| Compound | Symmetry | Theory | Optical permittivity ε_opt | RI | Δn | Reflectivity below the band gap | Electronic part of the polarisability (αel) [Å³ per formula unit] |
|---|---|---|---|---|---|---|---|
| IrRuSrO6 | P312, trigonal | HSE06 hybrid DFT | 7.05 | 2.65 | 1.133 | 0.205 | 19.9 |